First-principles data

1. trigonal Sn₃Pd₂ (P3̄m1): LAK cell volume (5 atoms) 115.5 Å³, volume per atom 23.09 Å³
2. cubic KF (F4̄3m): r2SCAN unit cell volume 201.8 Å³, number of formula units Z 4
3. orthorhombic Y₃CBi (Cmmm): r2SCAN unit cell volume (Z = 4) 486.4 Å³
4. triclinic BiTeSeCl₄ (P1̄): rev-vdW-DF2 volume of the conventional unit cell (14 atoms) 435.7 Å³